formula & symmetry & theory & result \\
\hline
GaBaH5 & F-43m & Hartree-Fock & cell volume V 403.9 Å³; number of atoms in the cell 28 \\
Pt3Fe & P4/mmm & PET-OMat-S (machine-learned potential) & cell volume V (Z = 1) 59.61 Å³; volume per atom 14.90 Å³ \\